DFT results

Hf₂Ti₂O (P-3m1)
functional: DFT (PBEsol)
lowest optical phonon at the zone centre (negative if imaginary): 74.20 cm⁻¹